Ca$_{4}$K$_{4}$AsP$_{3}$ (Amm2) by PBE0 (remark: doubtful: it includes the strain energy of another functional's geometry) => energy relative to the I4mm ordering 0.104 meV per atom